Simulation summary

crystal  space group  case  method  aggregate shear-wave velocity V<sub>S</sub> [km/s]  θ<sub>D</sub> from elastic constants [K]
AgGaSTe  Cc, #9  -  PBEsol  1.871  214.1
CaCd<sub>2</sub>S<sub>3</sub>  C2/m, #12  same cell size and shape as CaMg<sub>2</sub>S<sub>3</sub>  r2SCAN  2.945  365.2
WVTiC<sub>3</sub>  P-6, #174  -  HSE06  4.539  693.8
InAl<sub>2</sub>NP<sub>2</sub>  I-4m2, #119  -  PBEsol  3.380  432.0
Rb<sub>2</sub>AcLaSe<sub>4</sub>  P2/m, #10  -  PBEsol  1.910  194.8
Li<sub>4</sub>Al<sub>4</sub>Si<sub>3</sub>Ge  P-43m, #215  -  PET-OMAD-S (machine-learned potential)  4.573  581.7
CaY<sub>2</sub>Au<sub>2</sub>AgIn<sub>3</sub>  Ima2, #46  -  PET-MAD-S 1.6 (machine-learned potential)  1.869  218.4
ScTaO4  P21/c  -  r2SCAN  3.981  578.1